With DFT-r2SCAN, we obtain for La6YMg5 in Cmmm (remark: metallic, and in good metals electrons carry most of the heat) a bulk over shear modulus of 1.84, a longitudinal sound speed of 3.59 km/s, a transverse sound speed of 2.02 km/s, a mean sound speed of 2.24 km/s, a Debye temperature of 210 K and a minimum lattice thermal conductivity of 0.42 W/(m K). Calculations on Ca2CuGa3 intermetallic in Cm, No. 8 with DFT-r2SCAN (remark: metallic, and in good metals electrons carry most of the heat) yield a bulk over shear modulus of 1.56, a longitudinal sound speed of 4.79 km/s, a transverse sound speed of 2.81 km/s, a mean sound speed of 3.12 km/s, a Debye temperature of 341 K and a minimum lattice thermal conductivity of 0.78 W/(m K). With DFT-r2SCAN, we obtain for NdPdCd2 intermetallic in Cmcm, No. 63 (remark: metallic, and in good metals electrons carry most of the heat) a bulk over shear modulus of 2.62, a longitudinal sound speed of 3.71 km/s, a transverse sound speed of 1.86 km/s, a mean sound speed of 2.09 km/s, a Debye temperature of 220 K and a minimum lattice thermal conductivity of 0.52 W/(m K). Calculations on perovskite FeTiO3 in Pnma with r2SCAN+U yield a bulk over shear modulus of 2.24, a longitudinal sound speed of 8.33 km/s, a transverse sound speed of 4.41 km/s, a mean sound speed of 4.93 km/s, a Debye temperature of 677 K and a minimum lattice thermal conductivity of 2.0 W/(m K). Calculations on Y2Nb3Si4 in P41212 with DFT-r2SCAN (remark: metallic, and in good metals electrons carry most of the heat) yield a bulk over shear modulus of 1.43, a longitudinal sound speed of 6.98 km/s, a transverse sound speed of 4.20 km/s, a mean sound speed of 4.65 km/s, a Debye temperature of 527 K and a minimum lattice thermal conductivity of 1.2 W/(m K). With DFT-r2SCAN, we obtain for VMnFe4Si2 (vanadium manganese iron silicide) in R-3m, No. 166 (remark: metallic, and in good metals electrons carry most of the heat) a bulk over shear modulus of 1.74, a longitudinal sound speed of 7.62 km/s, a transverse sound speed of 4.34 km/s, a mean sound speed of 4.83 km/s, a Debye temperature of 650 K and a minimum lattice thermal conductivity of 1.9 W/(m K). Calculations on rocksalt GdAs with r2SCAN+rVV10 yield a bulk over shear modulus of 1.44, a longitudinal sound speed of 4.50 km/s, a transverse sound speed of 2.70 km/s, a mean sound speed of 2.99 km/s, a Debye temperature of 303 K and a minimum lattice thermal conductivity of 0.64 W/(m K). With DFT-r2SCAN, we obtain for ZrTiFe4 in F-43m (remark: metallic, and in good metals electrons carry most of the heat) a bulk over shear modulus of 1.65, a longitudinal sound speed of 6.00 km/s, a transverse sound speed of 3.47 km/s, a mean sound speed of 3.85 km/s, a Debye temperature of 475 K and a minimum lattice thermal conductivity of 1.2 W/(m K). With DFT-r2SCAN, we obtain for VMnRuSi (vanadium manganese ruthenium silicide) in F-43m, No. 216 a bulk over shear modulus of 1.94, a longitudinal sound speed of 7.59 km/s, a transverse sound speed of 4.20 km/s, a mean sound speed of 4.67 km/s, a Debye temperature of 609 K and a minimum lattice thermal conductivity of 1.7 W/(m K). Calculations on SrMgZnF6 in P-31c with DFT-r2SCAN yield a bulk over shear modulus of 2.50, a longitudinal sound speed of 5.43 km/s, a transverse sound speed of 2.77 km/s, a mean sound speed of 3.11 km/s, a Debye temperature of 385 K and a minimum lattice thermal conductivity of 1.1 W/(m K). With DFT-r2SCAN, we obtain for B2CS in I-42d, No. 122 a bulk over shear modulus of 0.98, a longitudinal sound speed of 13.0 km/s, a transverse sound speed of 8.52 km/s, a mean sound speed of 9.33 km/s, a Debye temperature of 1345 K and a minimum lattice thermal conductivity of 3.9 W/(m K). Calculations on TiPd6Sn intermetallic in P4/mmm, No. 123 with DFT-r2SCAN (remark: metallic, and in good metals electrons carry most of the heat) yield a bulk over shear modulus of 2.41, a longitudinal sound speed of 5.07 km/s, a transverse sound speed of 2.62 km/s, a mean sound speed of 2.93 km/s, a Debye temperature of 351 K and a minimum lattice thermal conductivity of 0.93 W/(m K).